DFT results

## triclinic Li4Mn3O16P4Sb (space group #1)
r2SCAN+U results
effective density of states in the valence band at 300 K: 2e+20 cm⁻³
separation of the two highest valence bands in the VBM spin channel: 0.84 eV
absolute energy difference between the majority- and minority-spin VBMs: 0.88 eV

## hexagonal Cr3O8Te (space group #186)
r2SCAN+U results
effective density of states in the valence band at 300 K: 6.2e+20 cm⁻³
separation of the two highest valence bands in the VBM spin channel: 0.00 eV
absolute energy difference between the majority- and minority-spin VBMs: 1.47 eV

## trigonal AgBr6NpRb (space group #163)
r2SCAN+rVV10 results
effective density of states in the valence band at 300 K: 3.5e+20 cm⁻³
separation of the two highest valence bands in the VBM spin channel: 0.00 eV
absolute energy difference between the majority- and minority-spin VBMs: 0.15 eV

## monoclinic CrMn2Na2O6 (space group #5)
r2SCAN+U results
effective density of states in the valence band at 300 K: 7e+20 cm⁻³
separation of the two highest valence bands in the VBM spin channel: 1.49 eV
absolute energy difference between the majority- and minority-spin VBMs: 0.44 eV